rhombohedral PtNi2Si3(11-20) surface [R3m, No. 160] (5.6 Å film) was studied in HSE12, where its mean density of states in a window of roughly ±0.2 eV centred on EF equals 0.232 states/eV per atom.

Within DFT (PBEsol), L12 VRh3 (+2.4% uniaxial strain along [001]) is found to have a mean density of states in a window of roughly ±0.2 eV centred on EF of 0.608 states/eV per atom, an average Fermi velocity of 4.765 10⁵ m/s, a strain energy Es of 7.797 meV atom⁻¹ and a stress along the uniaxial loading direction (positive for tension) of 8.011 GPa.

HfNbTa2C4 [P2/m] was studied in rSCAN, where its mean density of states in a window of roughly ±0.2 eV centred on EF equals 0.311 states/eV per atom.

Within DFT (r2SCAN), orthorhombic YPd [Cmcm, No. 63] (+2.4% uniaxial strain along [010], other dimensions held) is found to have a mean density of states in a window of roughly ±0.2 eV centred on EF of 0.675 states/eV per atom, an average Fermi velocity of 4.863 10⁵ m/s, a strain energy Es of 5.280 meV atom⁻¹ and a stress along the uniaxial loading direction (positive for tension) of 2.924 GPa.

CeNi [Cmcm] (-0.5% uniaxial strain along [010]) was studied in hybrid DFT (HSE06), where its mean density of states in a window of roughly ±0.2 eV centred on EF equals 0.748 states/eV per atom and its average Fermi velocity equals 2.954 10⁵ m/s.

Within DFT (r2SCAN), rhombohedral SrCaRhGa [R3m, No. 160] is found to have a mean density of states in a window of roughly ±0.2 eV centred on EF of 0.687 states/eV per atom.

Mn3Fe3Co2Ni2 [P4mm] was studied in mBEEF, where its mean density of states in a window of roughly ±0.2 eV centred on EF equals 0.800 states/eV per atom, its DOS spin polarization near EF equals -18.24 % and its largest atomic spin magnetic moment equals 3.317 μB.

Within OFR2, Ti2Au2Al3Ga [Fmmm] is found to have a mean density of states in a window of roughly ±0.2 eV centred on EF of 0.491 states/eV per atom.

hexagonal SrZnSi [P6_3/mmc, No. 194] (on the lattice of BaZnSi) was studied in optB86b-vdW, where its mean density of states in a window of roughly ±0.2 eV centred on EF equals 0.303 states/eV per atom.

Within DFT (PBEsol), cubic ScAgSn [F-43m, No. 216] is found to have a mean density of states in a window of roughly ±0.2 eV centred on EF of 0.144 states/eV per atom.

Within hybrid DFT (HSE06), monoclinic La2C2O(010) surface [C2/c, No. 15] (4.3 Å film) is found to have a mean density of states in a window of roughly ±0.2 eV centred on EF of 0.309 states/eV per atom.

tetragonal IrNi4 [I4/m, No. 87] was studied in DFT (r2SCAN), where its mean density of states in a window of roughly ±0.2 eV centred on EF equals 1.159 states/eV per atom, its DOS spin polarization near EF equals -62.74 % and its largest atomic spin magnetic moment equals 0.805 μB.